{"formula": "SnIn2ZnSb4", "sg": "I-42m", "xc": "r²SCAN+rVV10", "magnetic moment per formula unit [μB]": 0.00}
{"formula": "Co2Fe4SiAs", "sg": "R-3m", "xc": "r2SCAN", "magnetic moment [μB per formula unit]": 11.69}
{"formula": "B6P", "sg": "R-3m", "xc": "r2SCAN", "net magnetic moment per formula unit [μB]": 0.00}
{"formula": "CrWHfC3", "sg": "P3m1", "xc": "PBE", "remark": "another spin order may be lower", "net moment [μB/formula unit]": 1.93}